DFT results

Task: estimate the DFT (r2SCAN) result for Mn$_2$AlC (P6$_3$/mmc).
Answer: EFG V$_{zz}$ (Mn) -0.73 ×10²¹ V/m², manganese electric field gradient (EFG) asymmetry parameter 0.00, unsigned quadrupole coupling constant (QCC) of Mn 5.86 MHz, frequency of the uppermost Mn NQR line 1.76 MHz, EFG V$_{zz}$ (Al) -2.59 ×10²¹ V/m² and aluminum electric field gradient (EFG) asymmetry parameter 0.00

Q: What does DFT (r2SCAN) give for YCuZnGa$_2$ (I$\bar{4}$m2)?
A: The EFG V$_{zz}$ (Y) is 3.01 ×10²¹ V/m², the yttrium electric field gradient (EFG) asymmetry parameter is 0.00, the EFG V$_{zz}$ (Cu) is -1.06 ×10²¹ V/m², the copper electric field gradient (EFG) asymmetry parameter is 0.00, the unsigned quadrupole coupling constant (QCC) of Cu is 5.65 MHz and the frequency of the uppermost Cu NQR line is 2.82 MHz.

Q: What does r²SCAN+rVV10 give for Y6AsTe5 (C2/m)?
A: The EFG V$_{zz}$ (As) is 0.64 ×10²¹ V/m², the arsenic electric field gradient (EFG) asymmetry parameter is 0.34, the unsigned quadrupole coupling constant (QCC) of As is 4.80 MHz and the frequency of the uppermost As NQR line is 2.44 MHz.

Task: estimate the DFT (r2SCAN) result for Pb$_2$Pa$_2$O$_7$ (Cmmm).
Answer: EFG V$_{zz}$ (Pb) -21.2 ×10²¹ V/m², lead electric field gradient (EFG) asymmetry parameter 0.49, EFG V$_{zz}$ (Pa) 35.2 ×10²¹ V/m² and protactinium electric field gradient (EFG) asymmetry parameter 0.99

Task: estimate the DFT (r2SCAN) result for NpB2 (P6/mmm).
Answer: EFG V$_{zz}$ (B) 0.23 ×10²¹ V/m², boron electric field gradient (EFG) asymmetry parameter 0.00, unsigned quadrupole coupling constant (QCC) of B 0.226 MHz and frequency of the uppermost B NQR line 0.113 MHz

Task: estimate the DFT (r2SCAN) result for La$_2$ScIn (P2$_1$/m).
Answer: EFG V$_{zz}$ (Sc) 2.89 ×10²¹ V/m², scandium electric field gradient (EFG) asymmetry parameter 0.43, unsigned quadrupole coupling constant (QCC) of Sc 15.4 MHz, frequency of the uppermost Sc NQR line 3.24 MHz, EFG V$_{zz}$ (In) -4.64 ×10²¹ V/m² and indium electric field gradient (EFG) asymmetry parameter 0.49

Q: What does r²SCAN+rVV10 give for SrAcAlS$_4$ (P2$_1$/m)?
A: The EFG V$_{zz}$ (Sr) is -3.03 ×10²¹ V/m², the strontium electric field gradient (EFG) asymmetry parameter is 0.29, the unsigned quadrupole coupling constant (QCC) of Sr is 22.3 MHz, the frequency of the uppermost Sr NQR line is 3.70 MHz, the EFG V$_{zz}$ (Al) is -0.75 ×10²¹ V/m² and the aluminum electric field gradient (EFG) asymmetry parameter is 0.46.

Task: estimate the DFT (r2SCAN) result for YSc$_2$AlN (P4/mmm).
Answer: EFG V$_{zz}$ (Al) 0.78 ×10²¹ V/m², aluminum electric field gradient (EFG) asymmetry parameter 0.00, unsigned quadrupole coupling constant (QCC) of Al 2.76 MHz, frequency of the uppermost Al NQR line 0.829 MHz, EFG V$_{zz}$ (N) -0.49 ×10²¹ V/m² and nitrogen electric field gradient (EFG) asymmetry parameter 0.00

Q: What does r²SCAN+rVV10 give for Ba$_2$YTe$_3$ (C2/m)?
A: The EFG V$_{zz}$ (Y) is 0.45 ×10²¹ V/m² and the yttrium electric field gradient (EFG) asymmetry parameter is 0.63.

Task: estimate the DFT (r2SCAN) result for NbNi$_4$Pt (F$\bar{4}$3m).
Answer: EFG V$_{zz}$ (Nb) 0.00 ×10²¹ V/m², EFG V$_{zz}$ (Ni) -0.54 ×10²¹ V/m², nickel electric field gradient (EFG) asymmetry parameter 0.00, unsigned quadrupole coupling constant (QCC) of Ni 2.11 MHz, frequency of the uppermost Ni NQR line 1.06 MHz and EFG V$_{zz}$ (Pt) 0.00 ×10²¹ V/m²

Task: estimate the r²SCAN+rVV10 result for Ba$_6$AuAs$_2$ (C2/m).
Answer: EFG V$_{zz}$ (As) 2.52 ×10²¹ V/m², unsigned quadrupole coupling constant (QCC) of As 19.0 MHz and frequency of the uppermost As NQR line 9.48 MHz

Q: What does r²SCAN+rVV10 give for In$_3$Te (Pmmn)?
A: The EFG V$_{zz}$ (Te) is 8.40 ×10²¹ V/m² and the tellurium electric field gradient (EFG) asymmetry parameter is 0.23.

Q: What does DFT (r2SCAN) give for Ca$_2$HoTaO$_6$ (P2$_1$/c)?
A: The EFG V$_{zz}$ (Ca) is -2.69 ×10²¹ V/m², the calcium electric field gradient (EFG) asymmetry parameter is 0.52, the unsigned quadrupole coupling constant (QCC) of Ca is 2.65 MHz, the frequency of the uppermost Ca NQR line is 0.552 MHz, the EFG V$_{zz}$ (Ta) is 6.31 ×10²¹ V/m² and the tantalum electric field gradient (EFG) asymmetry parameter is 0.97.

Q: What does DFT (r2SCAN) give for Ba$_2$Mg$_6$CuZn (Fm$\bar{3}$m)?
A: The EFG V$_{zz}$ (Ba) is 0.00 ×10²¹ V/m², the EFG V$_{zz}$ (Mg) is -2.59 ×10²¹ V/m², the magnesium electric field gradient (EFG) asymmetry parameter is 0.00, the unsigned quadrupole coupling constant (QCC) of Mg is 12.5 MHz, the frequency of the uppermost Mg NQR line is 3.74 MHz and the EFG V$_{zz}$ (Cu) is 0.00 ×10²¹ V/m².

Q: What does DFT (r2SCAN) give for BaPdP2 (Cmcm)?
A: The EFG V$_{zz}$ (Ba) is -2.00 ×10²¹ V/m², the barium electric field gradient (EFG) asymmetry parameter is 0.20, the unsigned quadrupole coupling constant (QCC) of Ba is 11.4 MHz and the frequency of the uppermost Ba NQR line is 5.73 MHz.

Q: What does DFT (r2SCAN) give for MgZr2Ir5B2 (P4/mbm)?
A: The EFG V$_{zz}$ (Mg) is 0.24 ×10²¹ V/m², the magnesium electric field gradient (EFG) asymmetry parameter is 0.00, the unsigned quadrupole coupling constant (QCC) of Mg is 1.17 MHz, the frequency of the uppermost Mg NQR line is 0.352 MHz, the EFG V$_{zz}$ (Zr) is 2.13 ×10²¹ V/m² and the zirconium electric field gradient (EFG) asymmetry parameter is 0.36.

Q: What does r²SCAN+rVV10 give for PdSnSe$_4$ (P2/m)?
A: The EFG V$_{zz}$ (Sn) is -4.50 ×10²¹ V/m² and the tin electric field gradient (EFG) asymmetry parameter is 0.34.

Q: What does DFT (r2SCAN) give for LiTl2GaF6 (Fm-3m)?
A: The EFG V$_{zz}$ (Li) is 0.00 ×10²¹ V/m², the EFG V$_{zz}$ (Tl) is 0.00 ×10²¹ V/m², the EFG V$_{zz}$ (Ga) is 0.00 ×10²¹ V/m², the EFG V$_{zz}$ (F) is 9.11 ×10²¹ V/m² and the fluorine electric field gradient (EFG) asymmetry parameter is 0.00.

Q: What does DFT (r2SCAN) give for ScPd$_4$Ga (C2/m)?
A: The EFG V$_{zz}$ (Sc) is 0.97 ×10²¹ V/m², the scandium electric field gradient (EFG) asymmetry parameter is 0.77, the unsigned quadrupole coupling constant (QCC) of Sc is 5.13 MHz, the frequency of the uppermost Sc NQR line is 1.03 MHz, the EFG V$_{zz}$ (Ga) is 1.44 ×10²¹ V/m² and the gallium electric field gradient (EFG) asymmetry parameter is 0.78.

Task: estimate the DFT (r2SCAN) result for RuAsP (Pmn2$_1$).
Answer: EFG V$_{zz}$ (Ru) 15.7 ×10²¹ V/m², ruthenium electric field gradient (EFG) asymmetry parameter 0.87, unsigned quadrupole coupling constant (QCC) of Ru 174 MHz, frequency of the uppermost Ru NQR line 47.1 MHz, EFG V$_{zz}$ (As) -18.2 ×10²¹ V/m² and arsenic electric field gradient (EFG) asymmetry parameter 0.87

Q: What does r²SCAN+rVV10 give for La$_3$SbPN (P2$_1$/m)?
A: The EFG V$_{zz}$ (Sb) is 11.6 ×10²¹ V/m², the antimony electric field gradient (EFG) asymmetry parameter is 0.23, the unsigned quadrupole coupling constant (QCC) of Sb is 152 MHz, the frequency of the uppermost Sb NQR line is 45.2 MHz, the EFG V$_{zz}$ (P) is 0.69 ×10²¹ V/m² and the phosphorus electric field gradient (EFG) asymmetry parameter is 0.22.

Q: What does DFT (r2SCAN) give for Ra$_2$ThTiO$_6$ (Fm$\bar{3}$m)?
A: The EFG V$_{zz}$ (Ra) is 0.00 ×10²¹ V/m², the EFG V$_{zz}$ (Th) is 0.00 ×10²¹ V/m², the EFG V$_{zz}$ (Ti) is 0.00 ×10²¹ V/m², the EFG V$_{zz}$ (O) is -0.34 ×10²¹ V/m², the oxygen electric field gradient (EFG) asymmetry parameter is 0.00 and the unsigned quadrupole coupling constant (QCC) of O is 0.213 MHz.

Task: estimate the DFT (r2SCAN) result for TeSeO$_4$ (Cc).
Answer: EFG V$_{zz}$ (Te) -47.7 ×10²¹ V/m², tellurium electric field gradient (EFG) asymmetry parameter 0.16, EFG V$_{zz}$ (Se) -35.7 ×10²¹ V/m² and selenium electric field gradient (EFG) asymmetry parameter 0.05

Task: estimate the r²SCAN+rVV10 result for FrNa$_2$TaSe$_4$ (I$\bar{4}$2m).
Answer: EFG V$_{zz}$ (Fr) -5.46 ×10²¹ V/m², francium electric field gradient (EFG) asymmetry parameter 0.00, EFG V$_{zz}$ (Na) 1.17 ×10²¹ V/m², sodium electric field gradient (EFG) asymmetry parameter 0.00, unsigned quadrupole coupling constant (QCC) of Na 2.94 MHz and frequency of the uppermost Na NQR line 1.47 MHz

Task: estimate the DFT (r2SCAN) result for MnFe3 (Pm-3n).
Answer: EFG V$_{zz}$ (Mn) 0.00 ×10²¹ V/m², EFG V$_{zz}$ (Fe) -5.74 ×10²¹ V/m² and iron electric field gradient (EFG) asymmetry parameter 0.00

Task: estimate the r²SCAN+rVV10 result for Y6AlTe5 (C2/m).
Answer: EFG V$_{zz}$ (Al) 0.12 ×10²¹ V/m², aluminum electric field gradient (EFG) asymmetry parameter 0.80, unsigned quadrupole coupling constant (QCC) of Al 0.419 MHz and frequency of the uppermost Al NQR line 0.115 MHz

Q: What does DFT (r2SCAN) give for YRh6Si4 (P-6m2)?
A: The EFG V$_{zz}$ (Y) is -4.78 ×10²¹ V/m² and the yttrium electric field gradient (EFG) asymmetry parameter is 0.00.

Q: What does DFT (r2SCAN) give for MgTi$_5$Co$_6$ (Immm)?
A: The EFG V$_{zz}$ (Mg) is -0.21 ×10²¹ V/m², the magnesium electric field gradient (EFG) asymmetry parameter is 0.07, the unsigned quadrupole coupling constant (QCC) of Mg is 1.01 MHz and the frequency of the uppermost Mg NQR line is 0.302 MHz.

Q: What does DFT (r2SCAN) give for Ta$_7$Nb$_2$ (P$\bar{3}$m1)?
A: The EFG V$_{zz}$ (Nb) is 0.49 ×10²¹ V/m², the niobium electric field gradient (EFG) asymmetry parameter is 0.00, the unsigned quadrupole coupling constant (QCC) of Nb is 3.79 MHz and the frequency of the uppermost Nb NQR line is 0.632 MHz.

Task: estimate the DFT (r2SCAN) result for La6Ru2Pd (C2/m).
Answer: EFG V$_{zz}$ (Ru) -6.05 ×10²¹ V/m², ruthenium electric field gradient (EFG) asymmetry parameter 0.70, unsigned quadrupole coupling constant (QCC) of Ru 67.3 MHz, frequency of the uppermost Ru NQR line 18.7 MHz, EFG V$_{zz}$ (Pd) -7.41 ×10²¹ V/m² and palladium electric field gradient (EFG) asymmetry parameter 0.46

Task: estimate the r²SCAN+U result for KHg$_2$Np$_3$Cl$_{12}$ (C2/m).
Answer: EFG V$_{zz}$ (K) -1.92 ×10²¹ V/m², potassium electric field gradient (EFG) asymmetry parameter 0.45, unsigned quadrupole coupling constant (QCC) of K 2.80 MHz and frequency of the uppermost K NQR line 1.45 MHz

Task: estimate the r²SCAN+rVV10 result for Zn$_2$ICl$_3$ (Pmm2).
Answer: EFG V$_{zz}$ (I) -45.4 ×10²¹ V/m², iodine electric field gradient (EFG) asymmetry parameter 0.14, unsigned quadrupole coupling constant (QCC) of I 755 MHz and frequency of the uppermost I NQR line 226 MHz